First-principles data

## Au-In-Ga compound Au₇In₂Ga₂ [C2/m]
SOGGA results
density of states within about 0.4 eV of the Fermi level: 0.284 states/eV per atom

## trigonal tantalum hemicarbide (01-11) on an orthorhombic platinum monogermanide (001) substrate
r2SCAN+rVV10 results
work of separation: 2.93 J/m²
shortest distance across: 2.32 Å
contact potential: -0.24 eV